* ZnBeO2 in I-42d: hybrid DFT (HSE06) HSE06 Fermi surface complexity factor for electrons 1, HSE06 electron effective mass along the lightest direction 0.39 mₑ, m_e* (HSE06, heaviest direction) 0.42 mₑ, min[E_CB2(k) − E_CB1(k)] for k near the CBM (HSE06) 2.76 eV, assured n-type complexity factor calculated with the HSE06 hybrid functional 1, assured electron DOS mass m_de calculated with the HSE06 hybrid functional 0.39 mₑ
* Pb12Bi2Se15 in R-3m: hybrid DFT (HSE06) HSE06 Fermi surface complexity factor for electrons 1.8, HSE06 electron effective mass along the lightest direction 0.36 mₑ, m_e* (HSE06, heaviest direction) 2.91 mₑ, min[E_CB2(k) − E_CB1(k)] for k near the CBM (HSE06) 0.05 eV, assured n-type complexity factor calculated with the HSE06 hybrid functional 1.8, assured electron DOS mass m_de calculated with the HSE06 hybrid functional 0.73 mₑ
* ZnIn₂SnP₄ in I4̄2m: hybrid DFT (HSE06) HSE06 Fermi surface complexity factor for electrons 0.9, HSE06 electron effective mass along the lightest direction 0.10 mₑ, m_e* (HSE06, heaviest direction) 0.11 mₑ, min[E_CB2(k) − E_CB1(k)] for k near the CBM (HSE06) 0.67 eV, assured n-type complexity factor calculated with the HSE06 hybrid functional 0.9, assured electron DOS mass m_de calculated with the HSE06 hybrid functional 0.10 mₑ
* Ba3Sn2S7 in P21/c: hybrid DFT (HSE06) HSE06 Fermi surface complexity factor for electrons 2, HSE06 electron effective mass along the lightest direction 0.79 mₑ, m_e* (HSE06, heaviest direction) 2.50 mₑ, min[E_CB2(k) − E_CB1(k)] for k near the CBM (HSE06) 0.00 eV, assured n-type complexity factor calculated with the HSE06 hybrid functional 1, assured electron DOS mass m_de calculated with the HSE06 hybrid functional 0.53 mₑ